Simulation summary

* CdMgSi₂SbP₃ [P1, triclinic]: DFT-r2SCAN formation energy -0.3 eV/atom
* Ca2MgAg4Zn3 [P-4m2]: DFT-r2SCAN formation energy -0.2 eV/atom
* LiCdP [P63mc]: revTPSS (remark: doubtful: it includes the strain energy of another functional's geometry) formation energy -0.4 eV/atom
* Zr₆CoN₄ [Cmcm, orthorhombic]: DFT-r2SCAN formation energy -1.5 eV/atom
* Ga₅Ir₄Ni [P4/mmm, tetragonal]: DFT-r2SCAN formation energy -0.4 eV/atom
* Sc₂C (discandium carbide) [Pnnm, orthorhombic]: DFT (LDA) formation energy -0.4 eV/atom
* Rb₂SiTeSe₂ [C2/m, monoclinic]: r2SCAN+rVV10 formation energy -1.0 eV/atom
* Y₂(CO₃)₂(C₂O₄)·2H₂O [Cmcm, orthorhombic]: r2SCAN+rVV10 formation energy -1.9 eV/atom